Calculated properties

1. TaScPtO6 (P42nm), temp. 300 K: DFT (r2SCAN) phonon frequency at 50% of cumulative κ_lat (grain size 100 nm) 88 1/cm, phonon frequency at 90% of cumulative κ_lat (grain size 100 nm) 205 1/cm
2. V4MgS8 (F-43m), temp. 600 K: DFT (r2SCAN) phonon frequency at 50% of cumulative κ_lat (grain size 100 nm) 71 1/cm, phonon frequency at 90% of cumulative κ_lat (grain size 100 nm) 115 1/cm
3. BaPtTeO6 (P312), at 300 K: DFT (r2SCAN) phonon frequency at 50% of cumulative κ_lat (grain size 100 nm) 79 1/cm, phonon frequency at 90% of cumulative κ_lat (grain size 100 nm) 212 1/cm
4. BiGeTe3 (P-31m), temp. 300 K: r2SCAN+rVV10 phonon frequency at 50% of cumulative κ_lat (grain size 100 nm) 31 1/cm, phonon frequency at 90% of cumulative κ_lat (grain size 100 nm) 76 1/cm